First-principles data

When cubic double perovskite TaYBa₂O₆ is calculated with DFT (r2SCAN), the electron effective mass is 0.67 m_e.
We ran r2SCAN+rVV10 on monoclinic C₇H₅MgNO₅ in P2₁/c, #14 and found that its electron effective mass is 7.60 m_e.
We ran r2SCAN+rVV10 on monoclinic C₇H₇MgNO₆ in C2/c, #15 and found that its electron effective mass is 3.70 m_e.
When monoclinic Ti₂Am₃NaSb₂O₁₄ in C2/m, #12 is calculated with DFT (r2SCAN), the electron effective mass is 7.30 m_e.
We ran DFT (r2SCAN) on orthorhombic PbHgSe₂ in Pmc2₁, #26 and found that its electron effective mass is 0.47 m_e.
When hexagonal Sr₅O₁₃As₃ in P6₃/m, #176 is calculated with DFT (r2SCAN), the electron effective mass is 30.00 m_e.
We ran mBEEF on tetragonal Li₂KSbS₄ in I4̄2m, #121 and found that its electron effective mass is 0.88 m_e.
We ran hybrid DFT (HSE06) on monoclinic SnZnY₂O₆ in C2/m, #12 (at the lattice parameters of Y₂ZnPtO₆) and found that its electron effective mass is 0.43 m_e.
When trigonal CuYP₂Se₆ in P3̄1c, #163 is calculated with rev-vdW-DF2, the electron effective mass is 0.79 m_e.
When a 2D slab of monoclinic SbSeO in C2, #5 (2-layer-thick film) is calculated with DFT (PBEsol), the electron effective mass is 0.54 m_e.
We ran DFT (r2SCAN) on tetragonal CuBaTeF in P4/nmm, #129 and found that its electron effective mass is 0.34 m_e.
When triclinic AlInCuLiTe₂S₂ in P1, #1 is calculated with DFT (r2SCAN), the electron effective mass is 0.23 m_e.